DFT results

Crystal; Symmetry; Theory; Result
BaGa2Ge2O8; C2/c, No. 15; DFT-r2SCAN; elastic constant (C46) -2.2 GPa
Ta14NbRu; Cmmm, No. 65; DFT-r2SCAN; "elastic constant (C44) 65.7 GPa; elastic constant (C55) 68.6 GPa; elastic constant (C66) 60.3 GPa"
POCl3; Pnma; r2SCAN+rVV10; "elastic constant (C11) 17.5 GPa; elastic constant (C12) 4.8 GPa; elastic constant (C13) 7.8 GPa; elastic constant (C22) 19.4 GPa; elastic constant (C23) 9.0 GPa; elastic constant (C33) 16.1 GPa"
YGa3Al2; P-3m1, No. 164; DFT-r2SCAN; "elastic constant (C11) 153 GPa; elastic constant (C12) 58.9 GPa; elastic constant (C13) 35.3 GPa; elastic constant (C33) 140 GPa; elastic constant (C44) 57.2 GPa; elastic constant (C14) -11.2 GPa"
Hf4C2TeSe; P-6m2; DFT-r2SCAN; "elastic constant (C11) 294 GPa; elastic constant (C12) 82.0 GPa; elastic constant (C13) 92.6 GPa; elastic constant (C33) 312 GPa; elastic constant (C44) 123 GPa"
Ti5Ge; Cmmm; DFT-r2SCAN; "elastic constant (C11) 160 GPa; elastic constant (C12) 64.9 GPa; elastic constant (C13) 126 GPa; elastic constant (C22) 175 GPa; elastic constant (C23) 82.4 GPa; elastic constant (C33) 156 GPa"
Ca3(BO3)2; P-1, No. 2; DFT-r2SCAN; "elastic constant (C45) 14.2 GPa; elastic constant (C46) -1.2 GPa; elastic constant (C56) -13.5 GPa"
Ca4LaSe5; I4/mmm, No. 139; r2SCAN+rVV10; "elastic constant (C11) 106 GPa; elastic constant (C12) 52.0 GPa; elastic constant (C13) 18.9 GPa; elastic constant (C33) 132 GPa; elastic constant (C44) 27.4 GPa; elastic constant (C66) 60.6 GPa"
Sr10Bi3Sb3; P-62m; r2SCAN+rVV10; "elastic constant (C11) 81.2 GPa; elastic constant (C12) 20.6 GPa; elastic constant (C13) 15.3 GPa; elastic constant (C33) 43.4 GPa; elastic constant (C44) 17.2 GPa"
CaTcO3; Pnma, No. 62; DFT-r2SCAN; "elastic constant (C44) 72.6 GPa; elastic constant (C55) 123 GPa; elastic constant (C66) 89.7 GPa"
Cu2AlSeS2; Cc, No. 9; DFT-r2SCAN; "elastic constant (C11) 126 GPa; elastic constant (C12) 61.3 GPa; elastic constant (C13) 56.7 GPa; elastic constant (C22) 131 GPa; elastic constant (C23) 51.9 GPa; elastic constant (C33) 137 GPa"
Cu2GaAlS4; I-4, No. 82; DFT-r2SCAN; "elastic constant (C11) 118 GPa; elastic constant (C12) 69.3 GPa; elastic constant (C13) 72.0 GPa; elastic constant (C33) 121 GPa; elastic constant (C44) 53.5 GPa; elastic constant (C66) 53.4 GPa"
LaLu3S6; P2_1/m, No. 11; DFT-r2SCAN; elastic constant (C46) -2.2 GPa
FeNb3(PO4)6; R3, No. 146; r2SCAN+U; "elastic constant (C11) 148 GPa; elastic constant (C12) 36.1 GPa; elastic constant (C13) 51.5 GPa; elastic constant (C33) 68.2 GPa; elastic constant (C44) 51.3 GPa; elastic constant (C14) -10.2 GPa"
ScFe2CP; Cmcm, No. 63; DFT-r2SCAN; "elastic constant (C11) 265 GPa; elastic constant (C12) 112 GPa; elastic constant (C13) 79.8 GPa; elastic constant (C22) 254 GPa; elastic constant (C23) 61.1 GPa; elastic constant (C33) 294 GPa"
VRh; Cmmm, No. 65; DFT-r2SCAN; "elastic constant (C11) 363 GPa; elastic constant (C12) 194 GPa; elastic constant (C13) 133 GPa; elastic constant (C22) 362 GPa; elastic constant (C23) 129 GPa; elastic constant (C33) 400 GPa"
GdCoSi2; Cmcm; DFT-r2SCAN; "elastic constant (C11) 197 GPa; elastic constant (C12) 85.3 GPa; elastic constant (C13) 66.1 GPa; elastic constant (C22) 225 GPa; elastic constant (C23) 105 GPa; elastic constant (C33) 231 GPa"
VNi6Si; P4/mmm, No. 123; DFT-r2SCAN; "elastic constant (C11) 343 GPa; elastic constant (C12) 184 GPa; elastic constant (C13) 189 GPa; elastic constant (C33) 330 GPa; elastic constant (C44) 146 GPa; elastic constant (C66) 146 GPa"
Zr3C2; R-3m, No. 166; DFT-r2SCAN; "elastic constant (C11) 345 GPa; elastic constant (C12) 80.6 GPa; elastic constant (C13) 51.5 GPa; elastic constant (C33) 254 GPa; elastic constant (C44) 26.6 GPa; elastic constant (C14) -12.4 GPa"
C18H32N4O4; P-1, No. 2; r2SCAN+rVV10; "elastic constant (C45) 2.0 GPa; elastic constant (C46) -1.5 GPa; elastic constant (C56) -3.3 GPa"
Pd5B2; C2/c, No. 15; DFT-r2SCAN; "elastic constant (C11) 263 GPa; elastic constant (C12) 166 GPa; elastic constant (C13) 132 GPa; elastic constant (C22) 274 GPa; elastic constant (C23) 177 GPa; elastic constant (C33) 307 GPa"
BaIrZn3; Pm-3m, No. 221; DFT-r2SCAN; "elastic constant (C11) 183 GPa; elastic constant (C12) 23.0 GPa; elastic constant (C44) 10.6 GPa"
La2MnRh4Ge3; P-4m2, No. 115; DFT-r2SCAN; "elastic constant (C11) 177 GPa; elastic constant (C12) 112 GPa; elastic constant (C13) 112 GPa; elastic constant (C33) 176 GPa; elastic constant (C44) 51.4 GPa; elastic constant (C66) 44.2 GPa"
Y6CrGe2S14; P1, No. 1; DFT-r2SCAN; "elastic constant (C44) 36.5 GPa; elastic constant (C55) 43.8 GPa; elastic constant (C66) 42.7 GPa; elastic constant (C14) -1.1 GPa; elastic constant (C15) -2.5 GPa; elastic constant (C16) 0.0 GPa"
VNiPd; C2/m; DFT-r2SCAN; elastic constant (C46) 0.2 GPa
MgZr3C2; P6_3/mmc, No. 194; DFT-r2SCAN; "elastic constant (C11) 263 GPa; elastic constant (C12) 87.9 GPa; elastic constant (C13) 41.5 GPa; elastic constant (C33) 188 GPa; elastic constant (C44) 14.4 GPa"
NbNiPd6; Fmmm, No. 69; DFT-r2SCAN; "elastic constant (C11) 304 GPa; elastic constant (C12) 161 GPa; elastic constant (C13) 115 GPa; elastic constant (C22) 263 GPa; elastic constant (C23) 178 GPa; elastic constant (C33) 300 GPa"
K2Cu2ThS4; C2/m, No. 12; DFT-r2SCAN; elastic constant (C46) 0.3 GPa
Ca2Cu2SbP; P-6m2, No. 187; DFT-r2SCAN; "elastic constant (C11) 158 GPa; elastic constant (C12) 55.2 GPa; elastic constant (C13) 32.2 GPa; elastic constant (C33) 83.5 GPa; elastic constant (C44) 35.0 GPa"
Sr2RhPdZn; Imm2, No. 44; DFT-r2SCAN; "elastic constant (C44) 20.9 GPa; elastic constant (C55) 38.1 GPa; elastic constant (C66) 22.2 GPa"
HfOS; P4/nmm, No. 129; DFT-r2SCAN; "elastic constant (C11) 311 GPa; elastic constant (C12) 142 GPa; elastic constant (C13) 123 GPa; elastic constant (C33) 289 GPa; elastic constant (C44) 103 GPa; elastic constant (C66) 115 GPa"
Ba2PtP2; C2/m; r2SCAN+rVV10; elastic constant (C46) 2.2 GPa